First-principles data

compound; space group; functional; formation energy from the elements [eV atom⁻¹]
tetragonal Ca2RhIr3Ga4; #115; DFT-r2SCAN; -0.69
trigonal RbCdIrCl6; #149; DFT-r2SCAN; -1.30
monoclinic Hg3TeSe2; #9; r2SCAN+rVV10; -0.20
Rb2PdP2; Cmcm; r2SCAN+rVV10; -0.62